Formula & Symmetry & Theory & Remark & Result \\
\hline
triclinic mercury aluminum bromide Hg5Al2Br8 & P-1 & r2SCAN+D4 & - & unit cell volume (15 atoms) 465.3 Å³ \\
Ba6Pt2N & P21/c & r2SCAN meta-GGA & - & unit cell volume 659.3 Å³; number of formula units Z 2 \\
monoclinic vanadium oxide V5O12 & P21/c & r2SCAN+U & - & unit cell volume 1000 Å³; number of atoms in the cell 68 \\
rhombohedral Rh-Co-Pt-Al compound Rh2CoPtAl4 & R-3m & HSE06 hybrid DFT & doubtful & unit cell volume (hexagonal axes) 317.0 Å³; number of atoms in the cell 24 \\
face-centered cubic Ag & - & r2SCAN meta-GGA & - & unit-cell volume (4 atoms) 69.10 Å³ \\
LiScF4 & I41/a & PET-MAD-S 1.6+D3(BJ) (machine-learned potential) & - & unit cell volume (24 atoms) 244.9 Å³; volume per atom 10.21 Å³ \\
trigonal cesium calcium neptunium bromide CsCaNpBr6 & P-31c & r2SCAN+rVV10 & - & conventional cell volume (18 atoms) 736.2 Å³ \\
Hf3Zr7TlC9Sb & P3m1 & DFT (PBEsol) & - & unit cell volume (21 atoms) 297.2 Å³; volume per atom 14.15 Å³ \\
tetragonal HgPb4S3Se2 & I4mm & HSEsol & - & unit cell volume (Z = 2) 514.4 Å³ \\
hexagonal manganese ruthenium arsenide MnRuAs & P-62m & r2SCAN meta-GGA & - & cell volume (9 atoms) 133.0 Å³ \\
cubic magnesium lead sulfide MgPb3S4 & Pm-3m & DFT (PBEsol) & - & unit cell volume (Z = 1) 192.9 Å³; volume per atom 24.11 Å³ \\
TiSnO4 & Cmmm & r2SCAN meta-GGA & - & cell volume V 405.0 Å³; number of formula units Z 6; volume per atom 11.25 Å³ \\
monoclinic indium gallium aluminum phosphide InGaAl2P4 & Cm & PET-MAD-S 1.6 (machine-learned potential) & - & unit-cell volume (16 atoms) 346.3 Å³; volume per atom 21.64 Å³ \\
Zr3TiO & Pm-3m & SevenNet-l3i5 (machine-learned potential) & - & cell volume V (5 atoms) 90.25 Å³; volume per atom 18.05 Å³ \\
orthorhombic Pb3TeO4I2 & Amm2 & SevenNet-0 (machine-learned potential) & - & volume of the conventional unit cell (20 atoms) 471.5 Å³ \\
tetragonal Pt-Au compound PtAu & P4/nmm & EAM (force field) & - & unit cell volume (4 atoms) 64.68 Å³ \\
monoclinic HgRbClF2 & C2/m & r2SCAN+rVV10 & - & cell volume V 433.6 Å³; number of atoms in the cell 20 \\
cubic Hf-Ta-Nb-Ir compound HfTaNbIr & F-43m & HSE06 hybrid DFT & - & unit cell volume (16 atoms) 275.0 Å³; volume per atom 17.19 Å³ \\
Pb2ZnCl6 & I4/mmm & DFT (PBE) & - & cell volume (Z = 2) 448.6 Å³ \\
rhombohedral sodium bismuth titanium oxide NaBiTi2O6 & R3 & DFT (PBEsol) & - & unit cell volume (hexagonal axes) 348.6 Å³; number of atoms in the cell 30; volume per atom 11.62 Å³ \\
orthorhombic AlBNAs & Pmm2 & HISS+SOC & - & unit cell volume (Z = 1) 47.15 Å³ \\
rhombohedral Lu2OSeF2 & R-3m & PET-OMat-S (machine-learned potential) & - & volume of the unit cell (hexagonal axes) 532.7 Å³; number of atoms in the cell 36 \\
hexagonal barium chromium osmium oxide Ba2CrOsO6 & P63mc & PBE+U & - & conventional cell volume (Z = 2) 277.0 Å³; volume per atom 13.85 Å³ \\
TlBr3 & I4132 & r2SCAN+rVV10 & - & conventional cell volume (Z = 8) 1376 Å³ \\
triclinic Mo3P4O14 & P-1 & r2SCAN meta-GGA & - & volume of the conventional unit cell 270.3 Å³; number of atoms in the cell 21 \\
tetragonal Ca-Y compound Ca3Y & P4/nmm & PET-OMAD-S (machine-learned potential) & - & unit cell volume 301.3 Å³; number of formula units Z 2 \\
V5ReFe4 & P4/mmm & DFT (PBEsol) & - & unit cell volume 119.2 Å³; number of formula units Z 1 \\
monoclinic lithium indium chromium chloride Li3In3CrCl8 & C2/m & r2SCAN+U & - & unit cell volume 724.8 Å³; number of formula units Z 2 \\
orthorhombic La-Y-Fe-In compound La9Y2Fe4In9 & Cmmm & DFT (PBE) & - & cell volume 1290 Å³; number of atoms in the cell 48; volume per atom 26.87 Å³ \\
Mg3Ti2 & R-3m & SevenNet-l3i5 (machine-learned potential) & - & cell volume (hexagonal axes) 304.0 Å³; number of formula units Z 3 \\
tetragonal Mo-Cu-Al compound MoCuAl2 & P4/mmm & r2SCAN meta-GGA & - & unit cell volume 55.62 Å³; number of formula units Z 1 \\
tetragonal EuCaOTe & P4/nmm & r2SCAN meta-GGA & - & unit cell volume (Z = 2) 192.9 Å³; volume per atom 24.11 Å³ \\